Simulation summary

crystal  space group  case  method  refractive index at 589 nm including excitonic effects
tetragonal MgZn2Se3  P-4m2  -  G0W0+BSE  2.634
rhombohedral SrPdH6  R-3m  -  HSE06+BSE  2.691
rhombohedral AsCl3  R-3  at 8 GPa  G0W0+BSE  2.365
BiAlO3  P4mm  at 10 GPa  HSE06+BSE  2.635